DFT results

crystal & functional & onset of direct absorption at 1 per μm [eV] & computed onset above band gap [eV] & onset of direct absorption at 10 per μm [eV] & direct absorption at 589 nm [per μm] & efficiency of an ideal solar cell 0.5 μm thick by direct absorption [%] \\
\hline
double perovskite Sr2MgUO6 & r2SCAN shifted to the HSE06 gap+SOC & 3.86 & 0.12 & 5.13 & 0.00 & 0.2 \\